First-principles data

With r2SCAN meta-GGA, we obtain for the lanthanum ruthenium rhodium germanide LaRuRh2Ge2 (space group Cmmm, No. 65) a volume of the unit cell (12 atoms) of 209.8 Å³.
Calculations on In4Te3 (space group R-3m) with HSE06 hybrid DFT yield a volume of the unit cell (hexagonal axes) of 643.8 Å³, a number of atoms in the cell of 21 and a volume per atom of 30.66 Å³.
Calculations on Rb2TeS (space group Pnma) with r2SCAN meta-GGA yield a volume of the conventional unit cell (16 atoms) of 594.4 Å³.
Calculations on TaGa (space group Cmcm) with HSE06 hybrid DFT yield a unit-cell volume (8 atoms) of 129.9 Å³ and a volume per atom of 16.23 Å³.
With GGA-PBEsol, we obtain for BaAsBS4 (space group C2/m, No. 12) a unit cell volume (Z = 4) of 683.5 Å³ and a volume per atom of 24.41 Å³.
Calculations on the sodium lithium cerium bromide NaLiCe2Br8 (space group P2/m, No. 10) with r²SCAN+U yield a cell volume of 404.6 Å³ and a number of formula units Z of 1.
With SevenNet-l3i5 (machine-learned potential), we obtain for the potassium lithium rhodium oxide K2Li2RhO4 (space group C2/m, No. 12) a volume of the unit cell of 225.4 Å³ and a number of formula units Z of 2.
With r²SCAN+rVV10, we obtain for Cd2ZnSe3 (space group Imm2) a unit cell volume of 314.9 Å³ and a number of atoms in the cell of 12.